Simulation summary

Crystal; Symmetry; Case; Theory; Wavenumber below which vibrational modes carry 50% of the heat current [1/cm]; Wavenumber below which vibrational modes carry 90% of the heat current [1/cm]
CeSrK2Se4; P2/m; at 600 K; r2SCAN+rVV10; 55; 117
VSe4; C2/c; at 300 K; r2SCAN+rVV10; 34; 78
HfTe3 (hafnium tritelluride); P21/m; at 600 K; r2SCAN+rVV10; 40; 92
Pd2Ta; Immm; at 300 K; DFT-r2SCAN; 90; 148